Computed values

spinel CdAl2S4 | G0W0 from r2SCAN | onset energy of fast electron-initiated impact ionization (G0W0) 7.8 eV | hot-electron lifetime 15 eV above the conduction band edge (G0W0) 0.73 fs | calculated G₀W₀ bandgap Eg entering the impact ionisation rates 4.12 eV [observed: CdAl2S4 (tetragonal, I-4): band gap = 4.2 eV (approximate)]
Na2FeRuO6 (space group P21/c) | hybrid DFT (HSE06) | calculated energy gap for one spin direction 1.20 eV
K2SnAsH (space group P21/m) | r2SCAN+rVV10 | hull distance 0.0 meV per atom | cohesive energy per atom 2.58 eV/atom | density 3.22 g/cm3 | formation energy per atom including spin-orbit coupling -0.436 eV/atom
MgCuIn (space group Pnma) | DFT (r2SCAN) | mean Mg Bader volume 7.5 Å3 | mean Cu Bader volume 20.5 Å3 | mean In Bader volume 30.8 Å3
Cs3NaMoWO8 (space group P3m1), ε_biax = +1% in the (0001) plane, all other strains zero | DFT (r2SCAN) | lowest q = 0 optical phonon frequency ν_opt (minus sign if imaginary) 29.32 cm^-1 | average ε∞ 2.688 | n_avg (long-wavelength limit, mean over directions) 1.639 | linear birefringence (e-ray index minus o-ray index) 0.033
IrAgZn2 (space group Fm-3m) | DFT (r2SCAN) | unscreened Drude plasma energy 7.17 eV | ħω of the lowest plasmon 13.07 eV | plasmonic quality factor −ε1/ε2 at 633 nm 0.62 | opaque-surface solar absorptance α_sol 30 % | visible light transmittance of a 10 nm film 33 % | average interband dielectric loss factor ε″ over the 800–2500 nm band 19
Rb3Ca2Cl2F5 (space group I4/mmm) | DFT (r2SCAN) | V/N 21.5 Å^3/atom
Sr2Ta2O7 (space group Cmc21), neutral missing Ta atom (v(Ta)), Wyckoff position 4a at (0, 0.34, 0.49), Ta-rich limit | DFT (r2SCAN) | defect formation energy without geometry optimisation 20.19 eV | total magnetic moment change ΔM 1 Bohr magnetons
NiReF6 (space group R-3) | r2SCAN+U | magnitude of the spin contribution to the nickel magnetic moment in the presence of SOC 1.73 Bohr magnetons | magnitude of the spin contribution to the rhenium magnetic moment in the presence of SOC 1.44 Bohr magnetons | total ms (with SOC) 0.94 μB per formula unit
Ta2RhAuCo2Cd2 (space group P-4m2) | PBEsol+DMFT | calculated E_gap 0.00 eV
YFe15InSi15O48 (space group P1) | r2SCAN+U | calculated E_gap 2.41 eV
YAlS3 (space group Pnma) | hybrid DFT (HSE06) | calculated min. direct gap 3.46 eV | calculated SOC-corrected band gap 3.17 eV
Hf2Co3Al (space group Cmmm) | DFT (PBEsol) | lowest q = 0 optical phonon frequency ν_opt (minus sign if imaginary) 88.20 cm^-1
Hf2Ni (space group C2/m) | DFT (r2SCAN) | smallest nickel–nickel separation d_min 2.54 Å | Hf–Ni nearest-neighbor distance 2.57 Å
Sc3InN4 (space group I4/mmm), +2% uniaxial strain along [001] | hybrid DFT (HSE06) | calculated direct gap Eg,dir 1.824 eV
WFe2Zn (space group P4/mmm) | WC | calculated E_gap 0.00 eV